According to r2SCAN shifted to the HSE06 gap, Be2SiO4 (space group R-3) has a RI (long-wavelength limit) of 1.62, an optical dielectric constant of 2.63, a RI at 589 nm of 1.63, a long-wavelength birefringence of 0.009, an optical birefringence at 589 nm of 0.009 and a Vd of 98. In the lab, it shows a refractive index of 1.65 (phenacite, at 589 nm, birefringent) and a size of the birefringence of 0.016 (phenakite, single crystal, at 589 nm).
According to r2SCAN+U shifted to the HSE06 gap, Zn₂MnTeO₆ (space group C2/c) has a RI (long-wavelength limit) of 1.94, an optical dielectric constant of 3.75, a RI at 589 nm of 2.00, a long-wavelength birefringence of 0.055, an optical birefringence at 589 nm of 0.070 and a direct optical absorption onset E_onset at 1 μm⁻¹ of 3.07 eV.
According to r2SCAN+rVV10 shifted to the HSE06 gap, AgPb₂BrCl₄ (space group C2/m) has a RI (long-wavelength limit) of 2.21, an optical dielectric constant of 4.88, a RI at 589 nm of 2.30, a long-wavelength birefringence of 0.132, an optical birefringence at 589 nm of 0.152 and a Vd of 20.
At the r2SCAN+rVV10 shifted to the HSE06 gap level, Al(SH)Se (space group Cm) shows a RI (long-wavelength limit) of 2.14, an optical dielectric constant of 4.56, a RI at 589 nm of 2.21, a long-wavelength birefringence of 0.084, an optical birefringence at 589 nm of 0.091 and a Vd of 21.
At the r2SCAN+rVV10 shifted to the HSE06 gap level, FrKAt2 (space group R-3m) shows a RI (long-wavelength limit) of 1.81, an optical dielectric constant of 3.29, a RI at 589 nm of 1.87, a long-wavelength birefringence of 0.012, an optical birefringence at 589 nm of 0.016 and a Vd of 20.
According to r2SCAN shifted to the HSE06 gap, KLiZn2O3 (space group P42/mnm) has a RI (long-wavelength limit) of 1.79, an optical dielectric constant of 3.22, a RI at 589 nm of 1.84, a long-wavelength birefringence of 0.006, an optical birefringence at 589 nm of 0.008 and a Vd of 24.
At the r2SCAN shifted to the HSE06 gap level, calcite-type strontium carbonate (space group R3̄c) shows a RI (long-wavelength limit) of 1.59, an optical dielectric constant of 2.52, a RI at 589 nm of 1.60, a long-wavelength birefringence of 0.140, an optical birefringence at 589 nm of 0.148 and a Vd of 65. Experiment gives SrCO3 (aragonite type, Pnma) a refractive index of 1.62 (average over the principal directions). Experiment gives SrCO3 (strontianite, Pnma) a size of the birefringence of 0.148 (at 589 nm).
According to r2SCAN shifted to the HSE06 gap, Na₂CaZrO₄ (space group P2/m) has a RI (long-wavelength limit) of 1.83, an optical dielectric constant of 3.34, a RI at 589 nm of 1.86, a long-wavelength birefringence of 0.127, an optical birefringence at 589 nm of 0.138 and a Vd of 38.
At the r2SCAN shifted to the HSE06 gap + spin-orbit coupling level, LaAtCl2 (space group P21/m) shows a RI (long-wavelength limit) of 2.17, an optical dielectric constant of 4.69, a RI at 589 nm of 2.27, a long-wavelength birefringence of 0.113, an optical birefringence at 589 nm of 0.148 and a Vd of 14.
According to r2SCAN shifted to the HSE06 gap, BaCu₂TiS₄ (space group I222) has a RI (long-wavelength limit) of 2.55, an optical dielectric constant of 6.50, a RI at 589 nm of 2.87, a long-wavelength birefringence of 0.089, an optical birefringence at 589 nm of 0.031 and a direct optical absorption onset E_onset at 1 μm⁻¹ of 1.73 eV.
According to r2SCAN+rVV10 shifted to the HSE06 gap, Ba₈AsP₃Br₄ (space group R3̄m) has a RI (long-wavelength limit) of 2.33, an optical dielectric constant of 5.42, a RI at 589 nm of 2.69, a long-wavelength birefringence of 0.023, an optical birefringence at 589 nm of 0.047 and a direct optical absorption onset E_onset at 1 μm⁻¹ of 1.85 eV.
At the r2SCAN shifted to the HSE06 gap level, Ac₂MnNpO₈ (space group P1̄) shows a RI (long-wavelength limit) of 2.15, an optical dielectric constant of 4.64, a RI at 589 nm of 2.26, a long-wavelength birefringence of 0.238, an optical birefringence at 589 nm of 0.265 and a direct optical absorption onset E_onset at 1 μm⁻¹ of 2.45 eV.